Hf5In (P4/mmm)
functional: N12
cell volume V (Z = 1): 128.6 Å³

IrBaSi (P4/nmm, No. 129)
functional: r²SCAN+rVV10
cell volume V: 167.9 Å³
number of formula units Z: 2

Ba4TeSI2 (P2/m)
functional: optB88-vdW
cell volume V: 329.3 Å³
number of formula units Z: 1

Al$_{7}$YLaNaC$_{7}$ (P3m1, No. 156)
functional: r2SCAN
cell volume V (17 atoms): 225.1 Å³